Zr$_2$CoPd in C2/m, no. 12 was studied in r2SCAN, where its bulk modulus equals 139 GPa. Within r2SCAN, Mg$_{16}$CoAl$_{12}$ in Cm, no. 8 is found to have a 3d orbital population per Co atom (occupied states) of 8.2, a centre of gravity of the occupied Co 3d states with respect to the Fermi energy of -1.46 eV, a 3p orbital population per Al atom (occupied states) of 3.0 and a centre of gravity of the occupied Al 3p states with respect to the Fermi energy of -3.25 eV.